Simulation summary

Crystal; Symmetry; Functional; Result
CaCoIn5; P4/mmm; r²SCAN; "quadrupole coupling size (Co) 8.21 MHz; highest NQR line (Co) 1.76 MHz"
BaIn2MgZn; No. 119; r²SCAN; "quadrupole coupling size (Mg) 3.56 MHz; highest NQR line (Mg) 1.07 MHz; field gradient Vzz (Zn) -0.73 ×10²¹ V/m²; field gradient's asymmetry (Zn) 0.00; quadrupole coupling size (Zn) 2.17 MHz; highest NQR line (Zn) 0.650 MHz"
Ni2ZrGa; P63/mmc; r²SCAN; "quadrupole coupling size (Zr) 23.3 MHz; highest NQR line (Zr) 6.99 MHz; field gradient Vzz (Ga) 10.9 ×10²¹ V/m²; field gradient's asymmetry (Ga) 0.00; quadrupole coupling size (Ga) 45.0 MHz; highest NQR line (Ga) 22.5 MHz"
CaPtSi2Zn; No. 119; r²SCAN; "quadrupole coupling size (Zn) 4.11 MHz; highest NQR line (Zn) 1.23 MHz"
GaIn4Sn4; No. 10; r²SCAN; "quadrupole coupling size (Ga) 12.2 MHz; highest NQR line (Ga) 6.35 MHz"
AgBiNaRb; No. 11; r2SCAN+rVV10; "quadrupole coupling size (Na) 1.38 MHz; highest NQR line (Na) 0.689 MHz; field gradient Vzz (Ag) -18.0 ×10²¹ V/m²; field gradient's asymmetry (Ag) 0.41; field gradient Vzz (Bi) 23.4 ×10²¹ V/m²; field gradient's asymmetry (Bi) 0.77"
AlNi4Ti3; No. 123; r²SCAN; "quadrupole coupling size (Al) 0.826 MHz; highest NQR line (Al) 0.248 MHz"
CCoLu; No. 131; r²SCAN; "quadrupole coupling size (Co) 120 MHz; highest NQR line (Co) 25.6 MHz; field gradient Vzz (C) -2.65 ×10²¹ V/m²; field gradient's asymmetry (C) 0.08"
Tl2CuVS4; Fddd; r2SCAN+rVV10; "quadrupole coupling size (S) 6.58 MHz; highest NQR line (S) 3.29 MHz"
GaPd14Sc; No. 123; r²SCAN; "quadrupole coupling size (Ga) 4.01 MHz; highest NQR line (Ga) 2.01 MHz"
AlCa12Cu6; No. 204; r²SCAN; "quadrupole coupling size (Cu) 17.2 MHz; highest NQR line (Cu) 8.62 MHz; field gradient Vzz (Al) 0.00 ×10²¹ V/m²"
P2SrZn2; No. 164; r²SCAN; "quadrupole coupling size (Zn) 3.76 MHz; highest NQR line (Zn) 1.13 MHz; field gradient Vzz (P) -1.17 ×10²¹ V/m²; field gradient's asymmetry (P) 0.00"
BaF3HMg; No. 63; r²SCAN; "quadrupole coupling size (Mg) 7.59 MHz; highest NQR line (Mg) 2.27 MHz; field gradient Vzz (H) 0.79 ×10²¹ V/m²; field gradient's asymmetry (H) 0.02; quadrupole coupling size (H) 0.054 MHz; highest NQR line (H) 0.041 MHz"
B4Co4Pr; No. 86; r²SCAN; "quadrupole coupling size (B) 1.15 MHz; highest NQR line (B) 0.601 MHz"
Ni2YbZn3; No. 191; r²SCAN; "quadrupole coupling size (Zn) 19.1 MHz; highest NQR line (Zn) 5.46 MHz"
Al2BiLa5; No. 140; r²SCAN; "quadrupole coupling size (Bi) 7.36 MHz; highest NQR line (Bi) 1.23 MHz"
Pt3CuZn2; P4/mmm; r²SCAN; "quadrupole coupling size (Zn) 7.10 MHz; highest NQR line (Zn) 2.13 MHz"
CuO3Sr2; No. 71; r²SCAN; "quadrupole coupling size (Cu) 10.9 MHz; highest NQR line (Cu) 5.97 MHz"
BCuPd3Sr; No. 191; r²SCAN; "quadrupole coupling size (Cu) 28.5 MHz; highest NQR line (Cu) 14.2 MHz; field gradient Vzz (B) -0.51 ×10²¹ V/m²; field gradient's asymmetry (B) 0.00; quadrupole coupling size (B) 0.505 MHz; highest NQR line (B) 0.252 MHz"
AlK3P4Sr3; No. 186; r2SCAN+rVV10; "quadrupole coupling size (Sr) 34.2 MHz; highest NQR line (Sr) 5.61 MHz; field gradient Vzz (Al) 0.86 ×10²¹ V/m²; field gradient's asymmetry (Al) 0.00; quadrupole coupling size (Al) 3.04 MHz; highest NQR line (Al) 0.911 MHz"
ClKO2Se; No. 11; r²SCAN; "quadrupole coupling size (O) 7.21 MHz; highest NQR line (O) 1.97 MHz"
Bi3Rb4SbSe8; No. 166; r2SCAN+rVV10; "quadrupole coupling size (Sb) 7.90 MHz; highest NQR line (Sb) 2.37 MHz"
AlCuS4Sn; No. 74; r²SCAN; "quadrupole coupling size (Al) 0.821 MHz; highest NQR line (Al) 0.227 MHz; field gradient Vzz (Sn) -2.46 ×10²¹ V/m²; field gradient's asymmetry (Sn) 0.40"
O7Sc2V2; No. 227; r2SCAN+U; "quadrupole coupling size (V) 5.82 MHz; highest NQR line (V) 1.25 MHz"